1. Na3Nd2HoSe6 (space group C2/m): r²SCAN+rVV10 shifted to the HSE06 gap n(589 nm, E ⊥ ab) 2.43, index of refraction along b at a wavelength of 589 nm 2.62, refractive index n along [100] at λ = 589 nm 2.62
2. AgBi3Te5 (space group C2/m): r²SCAN+rVV10 shifted to the HSE06 gap index of refraction along b at a wavelength of 589 nm 5.51, n at 589 nm along the indicatrix axis 33° from the crystallographic c axis 5.25, refractive index at 589 nm for light polarized at 28° to a 5.84
3. Ba3Pd2ThO9 (space group P-3m1): r²SCAN shifted to the HSE06 gap real part of the refractive index at 589 nm with the electric field perpendicular to c 3.05, index of refraction along c at a wavelength of 589 nm 3.16
4. Ca3Al2N4 (space group Pnnm): r²SCAN shifted to the HSE06 gap refractive index n along [100] at λ = 589 nm 2.34, index of refraction along b at a wavelength of 589 nm 2.26, index of refraction along c at a wavelength of 589 nm 2.24
5. Cs2AlBSe4 (space group C2): r²SCAN+rVV10 shifted to the HSE06 gap refractive index along a* (λ = 589 nm) 2.07, index of refraction along b at a wavelength of 589 nm 2.07, index of refraction along c at a wavelength of 589 nm 2.22
6. Ba2GaHP4O14 (space group P-1): r²SCAN shifted to the HSE06 gap refractive index at 589 nm for light polarized at 37° to a 1.65, n at 589 nm along the indicatrix axis 32° from the crystallographic c axis 1.67, index of refraction at 50° to the b-axis for a wavelength of 589 nm 1.69
7. Cs2Li2SrBr6 (space group C2/m): r²SCAN+rVV10 shifted to the HSE06 gap index of refraction along b at a wavelength of 589 nm 1.68, n at 589 nm along the indicatrix axis 25° from the crystallographic c axis 1.68, refractive index at 589 nm for light polarized at 52° to a 1.69
8. Na3In2RhO6 (space group C2/m): r²SCAN shifted to the HSE06 gap n(589 nm, E ⊥ ab) 1.94, refractive index n along [100] at λ = 589 nm 2.10, index of refraction along b at a wavelength of 589 nm 2.10
9. BaIn2P2 (space group P21/m): r²SCAN+rVV10 shifted to the HSE06 gap refractive index at 589 nm for light polarized at 15° to a 3.94, index of refraction along b at a wavelength of 589 nm 4.00, n at 589 nm along the indicatrix axis 21° from the crystallographic c axis 4.01
10. Ag2PbSiS4 (space group I222): r²SCAN shifted to the HSE06 gap refractive index n along [100] at λ = 589 nm 2.95, index of refraction along b at a wavelength of 589 nm 2.90, index of refraction along c at a wavelength of 589 nm 3.10
11. GdInTeO6 (space group P312): r²SCAN shifted to the HSE06 gap real part of the refractive index at 589 nm with the electric field perpendicular to c 1.94, index of refraction along c at a wavelength of 589 nm 1.89
12. LiTl3Zr2S6 (space group C2/m): r²SCAN shifted to the HSE06 gap refractive index n along [100] at λ = 589 nm 3.18, index of refraction along b at a wavelength of 589 nm 3.20, n(589 nm, E ⊥ ab) 3.57
13. CaCuGe2O6 (space group P21/c): r²SCAN shifted to the HSE06 gap n at 589 nm along the indicatrix axis 39° from the crystallographic c axis 1.80, index of refraction along b at a wavelength of 589 nm 1.82, refractive index at 589 nm for light polarized at 25° to a 1.85
14. Mn2O(PO4) (space group Pnnm): r²SCAN+U shifted to the HSE06 gap refractive index n along [100] at λ = 589 nm 2.26, index of refraction along b at a wavelength of 589 nm 1.82, index of refraction along c at a wavelength of 589 nm 2.34
15. TlAuBr6 (space group P-1): r²SCAN+rVV10 shifted to the HSE06 gap refractive index at 589 nm for light polarized at 52° to a 2.07, index of refraction at 37° to the b-axis for a wavelength of 589 nm 3.01, n at 589 nm along the indicatrix axis 36° from the crystallographic c axis 3.55
16. Ba4CaCu2Fe4F28 (space group C2): r²SCAN+U shifted to the HSE06 gap refractive index at 589 nm for light polarized at 36° to a 0.99, index of refraction along b at a wavelength of 589 nm 1.50, n at 589 nm along the indicatrix axis 37° from the crystallographic c axis 1.63
17. C8H30N4O24Sc2 (space group P-1): r²SCAN+rVV10 shifted to the HSE06 gap n at 589 nm along the indicatrix axis 43° from the crystallographic c axis 1.48, index of refraction at 21° to the b-axis for a wavelength of 589 nm 1.62, refractive index at 589 nm for light polarized at 36° to a 1.65
18. FrLiTe (space group P4/nmm): r²SCAN+rVV10 shifted to the HSE06 gap real part of the refractive index at 589 nm with the electric field perpendicular to c 2.38, index of refraction along c at a wavelength of 589 nm 2.34
19. Tl2ReBr2F4 (space group C2/m): r²SCAN+rVV10 shifted to the HSE06 gap n at 589 nm along the indicatrix axis 24° from the crystallographic c axis 1.93, index of refraction along b at a wavelength of 589 nm 2.01, refractive index at 589 nm for light polarized at 21° to a 2.19
20. NH4VO2(SO4)·3H2O (space group P21): r²SCAN+rVV10 shifted to the HSE06 gap refractive index at 589 nm for light polarized at 3° to a 1.66, index of refraction along b at a wavelength of 589 nm 1.69, RI at 589 nm (close to the ab-plane normal) 1.79
21. PbHfF6 (space group Cmme): r²SCAN shifted to the HSE06 gap+SOC refractive index n along [100] at λ = 589 nm 1.71, index of refraction along b at a wavelength of 589 nm 1.72, index of refraction along c at a wavelength of 589 nm 1.71
22. CaSbF5 (space group C2/c): r²SCAN shifted to the HSE06 gap refractive index along a* (λ = 589 nm) 1.61, index of refraction along b at a wavelength of 589 nm 1.63, index of refraction along c at a wavelength of 589 nm 1.67
23. YAgTe2 (space group R-3m): r²SCAN+rVV10 shifted to the HSE06 gap real part of the refractive index at 589 nm with the electric field perpendicular to c 2.80, index of refraction along c at a wavelength of 589 nm 3.02
24. Ba3GaN3 (space group P63/m): r²SCAN shifted to the HSE06 gap real part of the refractive index at 589 nm with the electric field perpendicular to c 3.24, index of refraction along c at a wavelength of 589 nm 2.39